Within r2SCAN+rVV10, FrVS3 (P-1, No. 2) is found to have a m_h at 2° to [100] of 0.82 m₀, a m_h at 10° to [001] of 6.1 m₀ and a hole effective mass at 10° from the normal to the ac plane of 32 m₀. Within DFT (r2SCAN), BaCuScSeS2 (Cmcm, No. 63) is found to have a hole effective mass along [100] of 0.38 m₀, a hole effective mass along the c axis of 0.97 m₀ and a hole eff. mass (b direction) of 3.1 m₀.